Formula  Symmetry  System  Theory  Result
Be$_3$HgS$_3$Se  P3m1  -  r2SCAN meta-GGA  V/N 17.6 A^3/atom
Pd$_2$ScO$_4$  I4$_1$/a  -  r2SCAN meta-GGA  reflection dip wavelength λ$_{dip}$ 650 nm; reflectance R(λ$_{dip}$) 20 %
Cu$_2$HgSiSe$_4$  I$\bar{4}$2m  (001) biaxial strain, ε = -1.5%  PBEsol+D3(BJ)  E$_{strained}$ − E$_{unstrained}$ 2.171 meV per atom; average in-plane stress (tensile positive) -1.075 GPa
Tl3DyBi2Se6  C2/m  -  r²SCAN+rVV10  effective hole mass along a direction tilted 9° from the normal to the a–b plane 0.51 m₀; hole band mass in a direction inclined at 9° to [100] 0.99 m₀; effective mass of holes in the b direction 1.2 m₀